First-principles data

Task: estimate the r2SCAN+U+rVV10 result for MnF3 [P212121].
Answer: total spin moment 4.0 μB per formula unit

Task: estimate the r2SCAN result for Nb8C7 [P4332].
Answer: total spin moment 0.00 μB per formula unit

Q: What does vdW-DF-C09 give for L11 CoPt?
A: The total spin moment is 2.11 μB per formula unit.

Task: estimate the r2SCAN result for Ba2Fe5Ge4 [P-1].
Answer: total spin moment 0.00 μB per formula unit

Q: What does r2SCAN+rVV10 give for In4TeSe3 [P3m1]?
A: The total spin moment is 0.00 μB per formula unit.

Task: estimate the PBE0 result for beryllium sulphate [Cc].
Answer: total spin moment 0.00 μB per formula unit

Task: estimate the r2SCAN+rVV10 result for YSbCl3 [P-3].
Answer: total spin moment 0.00 μB per formula unit

Q: What does r2SCAN give for Sc4SeS3 [Cmmm]?
A: The total spin moment is 0.00 μB per formula unit.

Q: What does r2SCAN give for RbAg2F5 [C2/c]?
A: The total spin moment is 0.00 μB per formula unit.

Q: What does rev-vdW-DF2 give for niobia [Pbam]?
A: The total spin moment is 0.00 μB per formula unit.

Q: What does r2SCAN+rVV10 give for MnSi2Bi [P2/m]?
A: The total spin moment is 0.00 μB per formula unit.

Task: estimate the r2SCAN+rVV10 result for BaIn [R-3m].
Answer: total spin moment 0.00 μB per formula unit

Q: What does HISS give for TaRuPt4 [F-43m] (remark: another spin order may be lower)?
A: The total spin moment is 1.43 μB per formula unit.

Task: estimate the r2SCANh result for Be3B14 [R3m].
Answer: total spin moment 0.00 μB per formula unit

Q: What does r2SCAN give for Mn3NiP4O16 [Pm]?
A: The total spin moment is 13.01 μB per formula unit.

Q: What does r2SCAN+U give for BeV2O6 [C2]?
A: The total spin moment is 0.00 μB per formula unit.

Task: estimate the rev-vdW-DF2 result for TaTe4I [P-1].
Answer: total spin moment 0.00 μB per formula unit

Q: What does HSE12s give for MgYCo4 [F-43m]?
A: The total spin moment is 7.25 μB per formula unit.

Task: estimate the r2SCAN result for hexagonal monocalcium aluminate.
Answer: total spin moment 0.00 μB per formula unit

Q: What does PBE+U give for Mn2NiF6 [P42/mnm]?
A: The total spin moment is 0.00 μB per formula unit.

Task: estimate the r2SCAN result for Ni7Pt [Fm-3m].
Answer: total spin moment 5.58 μB per formula unit

Task: estimate the optB88-vdW result for FePd3 [R-3m].
Answer: total spin moment 4.14 μB per formula unit

Q: What does WC give for Pd2PtNi5 [Cmmm] (remark: another spin order may be lower)?
A: The total spin moment is 4.38 μB per formula unit.

Q: What does r2SCAN give for NaAlTe2 [I4/mcm]?
A: The total spin moment is 0.00 μB per formula unit.